Simulation summary

SrHgPaBr6 [#163]; r2SCAN+rVV10; volume magnetization μ0M 0.032 T
La4Y3Mg [#123]; DFT (r2SCAN); volume magnetization μ0M 0.054 T; spin polarisation at the Fermi level 22 %
Ba6InGe2 [Immm]; DFT (r2SCAN); volume magnetization μ0M 0.059 T; spin polarisation at the Fermi level 18 %
RbPuSnI6 [P312]; r2SCAN+U; volume magnetization μ0M 0.13 T
RaAm2Si2S8 [#9]; r2SCAN+rVV10; volume magnetization μ0M 0.44 T
Rb2PaBr4Cl2 [#12]; r2SCAN+rVV10; volume magnetization μ0M 0.038 T
Ca2CrTiO6 [P21/c]; r2SCAN+U; volume magnetization μ0M 0.22 T
Yb5Co4Si14 [#14]; DFT (r2SCAN); volume magnetization μ0M 0.001 T; spin polarisation at the Fermi level 17 %
TiFeNiRh [#47]; DFT (r2SCAN); volume magnetization μ0M 0.62 T; spin polarisation at the Fermi level -79 %
Co6OF11 [#38]; r2SCAN+U; volume magnetization μ0M 0.056 T
Rb2AgCrSe4 [#70]; r2SCAN+rVV10; volume magnetization μ0M 0.049 T; spin polarisation at the Fermi level 100 %
BaNpCl6 [#148]; r2SCAN+rVV10; volume magnetization μ0M 0.14 T
SrBi4Fe5O15 [P1]; r2SCAN+U; volume magnetization μ0M 0.14 T
CoFe2(AsO4)2(OH)2·4H2O [P21/c]; r2SCAN+U; volume magnetization μ0M 0.13 T
Zr6SnBi [#200]; DFT (r2SCAN); volume magnetization μ0M 0.018 T; spin polarisation at the Fermi level -5 %
Ba7Te5Se [#63]; r2SCAN+rVV10; volume magnetization μ0M 0.021 T; spin polarisation at the Fermi level -4 %
Zr3Co2Ru [#123]; DFT (r2SCAN); volume magnetization μ0M 0.23 T; spin polarisation at the Fermi level 46 %
EuZr4S8 [#166]; DFT (r2SCAN); volume magnetization μ0M 0.24 T; spin polarisation at the Fermi level 11 %
TlPuO3 [#227]; r2SCAN+U; volume magnetization μ0M 0.39 T
Li2NpF8 [#139]; DFT (r2SCAN); volume magnetization μ0M 0.087 T
NpSb [#123]; r2SCAN+rVV10; volume magnetization μ0M 0.93 T; spin polarisation at the Fermi level 63 %
BaCoGa [#11]; r2SCAN+rVV10; volume magnetization μ0M 0.16 T; spin polarisation at the Fermi level -15 %
K2NaCu2Br6 [#12]; r2SCAN+rVV10; volume magnetization μ0M 0.035 T; spin polarisation at the Fermi level -100 %
NbCr2Ni9 [#123]; DFT (r2SCAN); volume magnetization μ0M 0.47 T; spin polarisation at the Fermi level 89 %
Fe6SiB2 [#71]; DFT (r2SCAN); volume magnetization μ0M 1.76 T; spin polarisation at the Fermi level -39 %
BaNi(SeO4)2 [#148]; r2SCAN+U; volume magnetization μ0M 0.14 T
Ti4Pt2Zn5 [P2/m]; DFT (r2SCAN); volume magnetization μ0M 0.005 T; spin polarisation at the Fermi level 3 %
Ce3BiTe2 [#164]; r2SCAN+rVV10; volume magnetization μ0M 0.06 T; absolute spin polarisation at the Fermi level 11 %; min(E_non-FM) − EFM -11 meV per magnetic atom
CoNi3Rh [#15]; DFT (r2SCAN); volume magnetization μ0M 1.03 T; spin polarisation at the Fermi level -67 %
triclinic NiV2O6; r2SCAN+U; volume magnetization μ0M 0.24 T
Ni9SbAs2 [P4/mmm]; DFT (r2SCAN); volume magnetization μ0M 0.27 T; spin polarisation at the Fermi level -25 %
K2TiOs3O12 [C2]; DFT (r2SCAN); volume magnetization μ0M 0.045 T